crystal & space group & method & crystallographic density D_x [g/cm^3] & energy relative to competing phases [meV/atom] & DOS at the Fermi level [per eV per atom] \\
\hline
LaRu2SiP & I4mm & optB86b-vdW & 7.72 & -32 & 0.48 \\